Simulation summary

Q: What does r2SCAN+rVV10 give for Hf2AsSe2 [R-3m]?
A: The reflectance (450 nm) is 31 %, the reflectance (550 nm) is 21 %, the reflectance (633 nm) is 36 % and the reflectance (650 nm) is 41 %.

Task: estimate the r²SCAN result for Ni₄Sr₃Ge₄ [I4̄3m].
Answer: reflectance (450 nm) 45 %, reflectance (550 nm) 49 %, reflectance (633 nm) 57 % and reflectance (650 nm) 58 %

Q: What does r²SCAN give for cubic perovskite BaGeO3 [Pm-3m]?
A: The reflectance (450 nm) is 13 %, the reflectance (550 nm) is 14 %, the reflectance (633 nm) is 14 % and the reflectance (650 nm) is 14 %.

Q: What does r2SCAN+rVV10 give for PtTa₂Se₂S₄ [C2/m]?
A: The reflectance (450 nm) is 34 %, the reflectance (550 nm) is 32 %, the reflectance (633 nm) is 30 % and the reflectance (650 nm) is 30 %.

Task: estimate the r²SCAN result for Au₄La₃Ge₄ [Immm].
Answer: reflectance (450 nm) 45 %, reflectance (550 nm) 47 %, reflectance (633 nm) 49 % and reflectance (650 nm) 49 %

Q: What does r²SCAN give for BaScF6 [R-3m]?
A: The reflectance (450 nm) is 3 %, the reflectance (550 nm) is 2 %, the reflectance (633 nm) is 2 % and the reflectance (650 nm) is 2 %.

Task: estimate the r²SCAN result for Sn₂Rh₂Ba₂N [C2/m].
Answer: reflectance (450 nm) 39 %, reflectance (550 nm) 42 %, reflectance (633 nm) 46 % and reflectance (650 nm) 46 %

Task: estimate the r2SCAN+rVV10 result for BiSr [P6₃/mmc].
Answer: reflectance (450 nm) 44 %, reflectance (550 nm) 41 %, reflectance (633 nm) 36 % and reflectance (650 nm) 43 %

Q: What does r²SCAN give for Au₂AgMg₅ [Pbam]?
A: The reflectance (450 nm) is 77 %, the reflectance (550 nm) is 79 %, the reflectance (633 nm) is 84 % and the reflectance (650 nm) is 85 %.

Q: What does r2SCAN+rVV10 give for KCuSe3 [C2/c]?
A: The reflectance (450 nm) is 27 %, the reflectance (550 nm) is 28 %, the reflectance (633 nm) is 34 % and the reflectance (650 nm) is 35 %.

Q: What does r²SCAN give for In₄Au₂Sr [Cmmm]?
A: The reflectance (450 nm) is 76 %, the reflectance (550 nm) is 76 %, the reflectance (633 nm) is 76 % and the reflectance (650 nm) is 77 %.

Q: What does r²SCAN give for InMg₂Ba₃ [Cmmm]?
A: The reflectance (450 nm) is 50 %, the reflectance (550 nm) is 56 %, the reflectance (633 nm) is 58 % and the reflectance (650 nm) is 58 %.